Computed values

HSE gives Bi_Cd (site 4 of 5) in Cd5HgTe6 [P1] (1 out of 10) (remark: doubtful: this method may have relaxed the cell to another structure than the given one) a substitution energy of 2.43 eV. r2SCAN+rVV10+SOC gives As_Sn (site 3 of 4) in NiAuSn6 [C2/m] (1 out of 24) (remark: doubtful: it includes the strain energy of another functional's geometry) a substitution energy of -0.11 eV. GGA-PBEsol predicts that Li_Ni in CoNiZn2 [Fm-3m] (1 out of 8) has a substitution energy of 0.13 eV. HSE gives Se_Sb in GaAl2P2Sb [Imm2] (1 out of 5) (remark: doubtful: it includes the strain energy of another functional's geometry) a substitution energy of -0.29 eV. r2SCAN+rVV10 gives Li_Ge in rutile germanium(IV) oxide (1 out of 8) a substitution energy of 6.41 eV. mBEEF predicts that Nb_Cr in VMo2CrO6 [R3] (1 out of 4) (remark: doubtful: it includes the strain energy of another functional's geometry) has a substitution energy of -0.64 eV. GGA-PBEsol gives Zn_Ga (next to 1 Ga and 3 Pt) in Y3PtGa3 [P-1] (1 out of 12) a substitution energy of 0.65 eV. GGA-PBEsol gives Ga_Al (site 1 of 2) in Ti3TaAl4 [C2/m] (1 out of 16) a substitution energy of -0.16 eV. optPBE-vdW gives Au substituting for Zn in Ba3Pd4Zn4 [I-42m] (1 in 12) (remark: doubtful: it includes the strain energy of another functional's geometry) a substitution energy of -0.32 eV. optB88-vdW gives Na substituting for Sb in Cu3SbS4 [Pmn21] (1 in 4) (remark: doubtful: it includes the strain energy of another functional's geometry) a substitution energy of -0.90 eV. HSE predicts that Bi_Ga in Ta2GaC MAX phase (1 out of 8) has a substitution energy of 2.28 eV. GGA-PBEsol predicts that Pb_In (next to 3 As and 1 P) in In4Ga2PAs5 [C2] (1 out of 12) (remark: doubtful) has a substitution energy of 1.12 eV. PET-OMat-S (machine-learned potential) gives Ni_Pt in PtZn7 [Fm-3m] (1 out of 4) a substitution energy of 0.73 eV. HSE gives Ti_Mn in MnNiF6 [R-3] (1 out of 4) (remark: doubtful: it includes the strain energy of another functional's geometry) a substitution energy of -5.99 eV. WC gives Si_P (site 6 of 7) in Ga4Al4P7As [Cm] (1 out of 21) (remark: doubtful: it includes the strain energy of another functional's geometry) a substitution energy of 2.37 eV. rVV10 predicts that N_Se in 1T-vanadium(IV) selenide (1 out of 18) has a substitution energy of 0.28 eV. HSE gives Zn_Ga (site 3 of 3) in Y2Au3Ga4Al [C222] (1 out of 12) a substitution energy of 0.44 eV. r2SCAN-L gives Hf substituting for Sc (site 1 of 3) in MgSc3Pt2 [Pmc21] (1 in 12) (remark: doubtful: it includes the strain energy of another functional's geometry) a substitution energy of 0.39 eV. MACE-MPA-0 (machine-learned potential) gives In_Si in LaCu2GeSi [I4mm] (1 out of 5) a substitution energy of 0.95 eV. r²SCAN predicts that Ru substituting for Co in Zr3Co2PtAl3 [P-62m] (1 in 6) has a substitution energy of -0.51 eV. HSE predicts that Sc substituting for Al in Pt3Al [P4/mbm] (1 in 8) has a substitution energy of -1.09 eV. r²SCAN gives Bi_As in Sc4Sb2AsTe [P2/m] (1 out of 4) a substitution energy of 1.39 eV. PBEsol+D3(BJ) predicts that Pb_Al in Rh2O3(II)-type aluminum(III) oxide (1 out of 16) (remark: doubtful: it includes the strain energy of another functional's geometry) has a substitution energy of 7.72 eV. rev-vdW-DF2 predicts that Pb_Ga (site 2 of 3) in GaAlO3 [Cm] (1 out of 9) (remark: doubtful: it includes the strain energy of another functional's geometry) has a substitution energy of 3.14 eV. GGA-PBEsol predicts that Pb_In (8-fold site) in In (indium metal) [P6_3/m] (1 out of 24) has a substitution energy of 0.07 eV. MACE-MPA-0 (machine-learned potential) predicts that Cd_Si in c-elemental silicon (1 out of 54) has a substitution energy of 1.53 eV. r²SCAN predicts that Si_Al (site 4 of 4) in Al2BP2As [P3m1] (1 out of 16) has a substitution energy of 1.46 eV. SevenNet-l3i5 (machine-learned potential) predicts that Pd_Cu in NbRh2Cu [P4/mmm] (1 out of 8) has a substitution energy of -0.59 eV. GGA-PBEsol gives Au substituting for Pd in BaPd2Al3 [Cmcm] (1 in 8) a substitution energy of 0.50 eV. BEEF-vdW gives Tl substituting for Ga in La2Au4GaGe3 [P-4m2] (1 in 4) (remark: doubtful: it includes the strain energy of another functional's geometry) a substitution energy of 1.03 eV. GGA-PBEsol predicts that In_Si (4-fold site) in Ce2Si7 [Cmmm] (1 out of 28) has a substitution energy of 1.12 eV. OFR2 gives Bi_Hf in HfVS4 [P-3m1] (1 out of 6) (remark: doubtful: it includes the strain energy of another functional's geometry) a substitution energy of 5.65 eV.